Calculated properties

crystal & space group & case & functional & remark & surface χ (semilocal DFT) [eV] & semilocal ionisation potential IP = E_vac − EV [eV] \\
\hline
CaSb2O4 & C2/m & (100) surface & r²SCAN+rVV10 & - & 2.19 & 5.22 \\
BeCdGe2P4 & I-4 & (100)-oriented surface & r²SCAN+rVV10 & - & 4.07 & 5.32 \\
Lu2WO6 & P2/c & (013)-oriented surface & r²SCAN+rVV10 & - & 3.62 & 7.14 \\
ordered Sr0.25Ca0.75SnO3 & Pm & (010)-oriented surface & r²SCAN+rVV10 & from the mean of two faces 1.9 eV apart; about 1.5 eV more on a face of like energy & 2.56 & 5.67 \\
As4Se2S3 & C2/c & (010) surface & r²SCAN+rVV10 & the crystal distorts in a learned potential & 4.27 & 5.16 \\